crystal; space group; functional; CIELAB lightness; a*; yellowness (b*); CIE 1976 a,b chroma
Au4Ga2Bi3; C2/m; r²SCAN; 89; 0.00; 0.00; 1